DFT results

According to phonons at Γ and the response to a field (r²SCAN+rVV10), ordered Mg0.75Hg0.25S (P-43m, No. 215) has a static dielectric constant used in AMSET of 8.4 and an effective polar-optical-phonon (POP) energy of 32 meV.
According to phonons at Γ and the response to a field (r²SCAN+rVV10), PdS2 (P21/c, No. 14) (temperature: 600, bands: hse06, carriers: electrons, doping: 19) has a static dielectric constant used in AMSET of 12.9 and an effective polar-optical-phonon (POP) energy of 12 meV.
At the phonons at Γ and the response to a field (r²SCAN) level, Ga2SiTe (P-4m2, No. 115) (temperature: 600, bands: hse06, carriers: electrons, doping: 19) shows a static dielectric constant used in AMSET of 14.4 and an effective polar-optical-phonon (POP) energy of 26 meV.
At the phonons at Γ and the response to a field (r²SCAN+rVV10) level, ordered CuGa0.5Al0.5S2 (I-4, No. 82) shows a static dielectric constant used in AMSET of 8.7 and an effective polar-optical-phonon (POP) energy of 46 meV.